We ran r2SCAN+rVV10 on SnZnLi₂S₄ (I4̄, #82) and found that its total magnetic moment per atom is 0.00 μ_B/atom.

When Rh₇Tb₃Si₄ (112) (C2/m, #12) is calculated with DFT (r2SCAN), the work function is 4.19 eV.

When wolframite-type NbScO₄ (P2/c, #13) (+1% (001) biaxial strain) is calculated with DFT (r2SCAN), the d_max from Sc to its first coordination shell is 2.219 Å and the strain component in the direction normal to (001) is -0.845 %.

We ran DFT (PBEsol) on SrBa3S4 (P4/mmm) and found that its static refractive index n(0) averaged over directions is 2.230 and its birefringence n∥ − n⊥ relative to the optic axis is -0.001.

When ruthenium aluminide (111) on erbium(0001) is calculated with r2SCAN+rVV10, the work of separation is 4.87 J m⁻², the closest atomic contact across the interface is 2.46 Å and the work function difference (film minus the substrate) is 0.988 eV.

We ran r2SCAN+rVV10 on scandium trialuminide (100) on rubidium oxide (111), lattice match 2 (remark: this method failed a lab check: work of separation) and found that its work of separation is 0.411 J m⁻².

We ran DFT (r2SCAN) on IrK₅O₆ (C2/m, #12) and found that its electron effective mass for density of states calculations is 16 mₑ, its effective conduction band density of states (300 K) is 1.5e+21 cm^-3, its energy distance to the next-lowest conduction band with the same spin orientation is 0.35 eV, its hole effective mass is 22 mₑ, its hole DOS mass mdh is 23 mₑ and its Nv at 300 K is 2.7e+21 cm^-3.

We ran DFT (r2SCAN) on RuNi₂Sc₅ (I4/mcm, #140) and found that its V/N is 18.4 Å3/atom.

We ran r2SCAN with HSE06 band edges on Mo replacing Sr in tausonite (TiSrO₃) (remark: further charges may be stable; The perfect crystal gains by a distortion that a defect or a carrier set off in another calculation, so it is probably unstable at 0 K, and these numbers are for the undistorted form) and found that its reorganisation energy λ for hole capture by a centre of charge +3 is 0.89 eV, its ⟨ħω⟩ (h⁺ capture, initial q = +3) is 61 meV and its lower bound on the Huang–Rhys factor S for hole capture in charge state +3 is 14.5.

When holes in Ca2SnS4 (Pnma) is calculated with HSE06+SOC, the maximum S²σ/τ at 300 K is 7.2 ×10¹⁰ W/(m K² s) and the maximum S²σ/τ at 600 K is 18 ×10¹⁰ W/(m K² s).

We ran r2SCAN+rVV10 on a-Ta₀.₅Ti₀.₃La₀.₂O₂.₁₅ (remark: a learned potential made the glass) and found that its density ρ is 6.68 g cm⁻³.

When LiK₃P₂O₇ (C222₁, #20) is calculated with DFT (r2SCAN), the mean Bader charge on potassium atoms is 0.87 e, the mean Bader charge on lithium atoms is 0.90 e, the mean Bader charge on phosphorus atoms is 3.85 e and the mean Bader charge on oxygen atoms is -1.60 e.